Simulation summary

At the r²SCAN level, Zr3Rh2Cu (No. 123) shows an electronic DOS at the Fermi energy of 0.76 per eV per atom.